Computed values

We ran PBEsol+DMFT on Pt7Ni4 in P-1 (-1% biaxial strain in the (010) plane) and found that its electronic heat capacity coefficient γ is 78.18 mJ/(mol K²).